First-principles data

With r²SCAN+rVV10, we obtain for hexagonal BiBaCs (space group P63/mmc) a magnetic moment of 0.00 Bohr magnetons per atom.
With r²SCAN+rVV10, we obtain for rhombohedral KNbB2O6 (space group R-3) a magnetic moment of 0.00 Bohr magnetons per atom.
With r2SCAN meta-GGA, we obtain for orthorhombic IrRh4Sc (space group Cmmm) a magnetic moment of 0.00 Bohr magnetons per atom.
Calculations on trigonal Be2ZnN2 (space group P-3m1) with HSE06 hybrid DFT yield a magnetic moment of 0.00 Bohr magnetons per atom.
Calculations on lepidocrocite-type vanadium(III) oxide hydroxide (space group Cmc21) with r²SCAN+D4 yield a magnetic moment of 0.00 Bohr magnetons per atom.
Calculations on Ti7F27 (space group C2) with r²SCAN+U (remark: the magnetic order is undecided) yield a magnetic moment of 0.03 Bohr magnetons per atom.
With r2SCAN meta-GGA, we obtain for rhombohedral Ni9Li4Si3 (space group R32) a magnetic moment of 0.00 Bohr magnetons per atom.
With r²SCAN+rVV10, we obtain for orthorhombic YLuCl6 (space group Amm2) a magnetic moment of 0.00 Bohr magnetons per atom.